Q: What does r²SCAN give for Ni8RuS8 (space group Fm-3m, #225)?
A: The states at the Fermi level is 0.76 per eV per atom.

Q: What does r²SCAN give for Y3InAl3 (space group C2/m, #12)?
A: The states at the Fermi level is 0.53 per eV per atom.